crystal & space group & method & remark & result \\
\hline
monoclinic SSn$_{3}$Te$_{2}$ & No. 8 & PET-OMat-S (machine-learned potential) & - & unit cell volume (Z = 2) 365.8 Å³; volume per atom 30.48 Å³ \\
tetragonal LiCrVF$_{6}$ (lithium chromium vanadium fluoride) & No. 102 & r²SCAN+U & - & unit-cell volume (Z = 2) 200.3 Å³; volume per atom 11.13 Å³ \\
triclinic CaGe$_{2}$O$_{5}$ & - & HSE06 hybrid DFT & - & unit cell volume 182.8 Å³; number of formula units Z 2 \\
cubic CNTi$_{8}$ & No. 225 & r2SCAN meta-GGA & - & cell volume V 588.4 Å³; number of formula units Z 4 \\
monoclinic In$_{3}$S$_{2}$SbSe$_{4}$ & No. 8 & PBE+D3(BJ) & - & unit-cell volume (Z = 2) 502.3 Å³; volume per atom 25.11 Å³ \\
orthorhombic Au$_{2}$Cu$_{2}$In$_{2}$PdPt & No. 21 & HSE06 hybrid DFT & - & unit-cell volume 258.6 Å³; number of formula units Z 2 \\
trigonal Cd$_{2}$PbSTe$_{2}$ & No. 156 & DFT (PBEsol) & - & volume of the conventional unit cell (Z = 1) 201.9 Å³; volume per atom 33.65 Å³ \\
CrSbS2 & C2/m & DFT (PBEsol) & doubtful: it relaxed to a cell whose proportions differ from the given one's by over 8% & unit cell volume 160.5 Å³; number of formula units Z 2 \\